- triclinic Ba2ZnScB3O9 (P-1, triclinic), at 300 K: r²SCAN lattice thermal conductivity within one 100 nm grain (a) 1.5 W/(m K), lattice thermal conductivity within one 100 nm grain (b) 1.7 W/(m K), lattice thermal conductivity within one 100 nm grain (c) 1.8 W/(m K)
- monoclinic AlYTe2 (Pm, monoclinic), at 600 K: r2SCAN+rVV10 lattice thermal conductivity within one 100 nm grain (a) 1.9 W/(m K), lattice thermal conductivity within one 100 nm grain (b) 1.8 W/(m K), lattice thermal conductivity within one 100 nm grain (c) 1.2 W/(m K)
- orthorhombic Nb2Mg3O8 (Cmce, orthorhombic), at 600 K: r²SCAN lattice thermal conductivity within one 100 nm grain (a) 3.9 W/(m K), lattice thermal conductivity within one 100 nm grain (b) 2.8 W/(m K), lattice thermal conductivity within one 100 nm grain (c) 3.8 W/(m K)
- monoclinic Ba2SiTe2Se2 (P2_1/m, monoclinic), at 600 K: r2SCAN+rVV10 lattice thermal conductivity within one 100 nm grain (a) 0.44 W/(m K), lattice thermal conductivity within one 100 nm grain (b) 0.63 W/(m K), lattice thermal conductivity within one 100 nm grain (c) 0.49 W/(m K)
- monoclinic Bi2CaO4 (C2/m, monoclinic), at 600 K: r2SCAN+rVV10 lattice thermal conductivity within one 100 nm grain (a) 1.1 W/(m K), lattice thermal conductivity within one 100 nm grain (b) 3.0 W/(m K), lattice thermal conductivity within one 100 nm grain (c) 1.5 W/(m K)
- CoTa2O6 (P42/mnm), at 300 K: r2SCAN+U lattice thermal conductivity within one 100 nm grain (a) 4.9 W/(m K), lattice thermal conductivity within one 100 nm grain (b) 4.9 W/(m K), lattice thermal conductivity within one 100 nm grain (c) 3.9 W/(m K)
- orthorhombic FeMnLiO4 (Imma, orthorhombic), at 300 K: r2SCAN+U lattice thermal conductivity within one 100 nm grain (a) 11 W/(m K), lattice thermal conductivity within one 100 nm grain (b) 9.2 W/(m K), lattice thermal conductivity within one 100 nm grain (c) 8.9 W/(m K)
- triclinic AgY3O6 (P-1, triclinic), at 600 K: r²SCAN lattice thermal conductivity within one 100 nm grain (a) 3.3 W/(m K), lattice thermal conductivity within one 100 nm grain (b) 3.7 W/(m K), lattice thermal conductivity within one 100 nm grain (c) 3.0 W/(m K)
- monoclinic VSb2Se4 (C2/m, monoclinic), at 300 K: r2SCAN+rVV10 lattice thermal conductivity within one 100 nm grain (a) 1.1 W/(m K), lattice thermal conductivity within one 100 nm grain (b) 3.2 W/(m K), lattice thermal conductivity within one 100 nm grain (c) 0.48 W/(m K)
- AgCuGaF6 (C2/c), at 300 K: r²SCAN lattice thermal conductivity within one 100 nm grain (a) 1.3 W/(m K), lattice thermal conductivity within one 100 nm grain (b) 1.4 W/(m K), lattice thermal conductivity within one 100 nm grain (c) 0.68 W/(m K)
- tetragonal Bi3Ba4KO (I4/mcm, tetragonal), at 300 K: r2SCAN+rVV10 lattice thermal conductivity within one 100 nm grain (a) 0.74 W/(m K), lattice thermal conductivity within one 100 nm grain (b) 0.74 W/(m K), lattice thermal conductivity within one 100 nm grain (c) 0.75 W/(m K)
- Sr2FeO3Cl (P4/nmm), at 300 K: r2SCAN+U lattice thermal conductivity within one 100 nm grain (a) 4.2 W/(m K), lattice thermal conductivity within one 100 nm grain (b) 4.2 W/(m K), lattice thermal conductivity within one 100 nm grain (c) 1.1 W/(m K)
- orthorhombic SnInAgS4 (Imma, orthorhombic), at 300 K: r²SCAN lattice thermal conductivity within one 100 nm grain (a) 1.6 W/(m K), lattice thermal conductivity within one 100 nm grain (b) 1.3 W/(m K), lattice thermal conductivity within one 100 nm grain (c) 1.4 W/(m K)
- trigonal BaHfP2O8 (P-3, trigonal), at 300 K: r²SCAN lattice thermal conductivity within one 100 nm grain (a) 1.4 W/(m K), lattice thermal conductivity within one 100 nm grain (b) 1.4 W/(m K)
- tetragonal ZnGeP2 (P-4m2, tetragonal), at 600 K: r²SCAN lattice thermal conductivity within one 100 nm grain (a) 11 W/(m K), lattice thermal conductivity within one 100 nm grain (b) 11 W/(m K), lattice thermal conductivity within one 100 nm grain (c) 8.2 W/(m K)
- Cd2Si2AsP3 (C2), at 300 K: r²SCAN lattice thermal conductivity within one 100 nm grain (a) 3.2 W/(m K), lattice thermal conductivity within one 100 nm grain (b) 3.2 W/(m K), lattice thermal conductivity within one 100 nm grain (c) 3.3 W/(m K)